Simulation summary

According to r²SCAN+rVV10, orthorhombic BaICl [Pnma] has a mh* along c of 0.87 m_e, a b-axis hole mass mh,b of 1.7 m_e and a hole effective mass along a of 3.8 m_e. According to r²SCAN+rVV10, tetragonal Cs2Ca2BiSb [P4mm] has a valence-band hole effective mass within the ab plane of 3.2 m_e and a mh* along c of 5.3 m_e. At the r²SCAN+rVV10 level, monoclinic Li3Pb2USe6 [C2/m] shows an effective mass of holes at 8° to the a-axis of 0.27 m_e, a b-axis hole mass mh,b of 0.84 m_e and a hole effective mass at 8 degrees from the direction perpendicular to the ab plane of 1.5 m_e. According to r²SCAN+rVV10, triclinic C28H22Cl4O4 [P-1] has an effective mass of holes at 14° to the a-axis of 0.47 m_e, an effective mass of holes at an angle of 14° to [101] of 5.7 m_e and a hole mass mh along the reciprocal axis b* of 50 m_e. According to r2SCAN meta-GGA, orthorhombic CsLiNpO3 [Cmcm] has a mh* along c of 7.7 m_e and a hole effective mass along a of 9.5 m_e. According to r2SCAN meta-GGA, monoclinic BaYInO4 [P21/c] has a b-axis hole mass mh,b of 0.57 m_e and a mh* along c of 3.2 m_e. According to r2SCAN meta-GGA, tetragonal Ca2AgFeO3Se [P4/nmm] has a valence-band hole effective mass within the ab plane of 0.62 m_e. According to r2SCAN meta-GGA, monoclinic AgHfGeO5 [C2/c] has a b-axis hole mass mh,b of 5.7 m_e, an effective mass of holes at 11° to the a-axis of 7.9 m_e and a hole effective mass at 11 degrees from the direction perpendicular to the ab plane of 19 m_e.